DFT results

We ran LDA on ZnMnO2 (P4mm) (remark: another spin order may be lower) and found that its total spin moment is 3.95 μB per formula unit. When Ba5Nb3O13 (P-3) is calculated with r2SCAN, the total spin moment is 0.00 μB per formula unit. We ran r2SCAN+rVV10 on WMo2S5 (Cm) and found that its total spin moment is 0.00 μB per formula unit. We ran r2SCAN on CaFe2O4-type NaCr2O4 and found that its total spin moment is 5.00 μB per formula unit. We ran r2SCAN on SrRhTeO6 (P-31c) and found that its total spin moment is 1.00 μB per formula unit. When NaSb(BO3)2 (R-3) is calculated with r2SCAN, the total spin moment is 0.00 μB per formula unit. When ScV5Ge5 (C2/m) is calculated with r2SCAN, the total spin moment is 0.82 μB per formula unit. We ran r2SCAN on KNdPdO3 (C2/m) (remark: 4f moments left out) and found that its total spin moment is 0.00 μB per formula unit.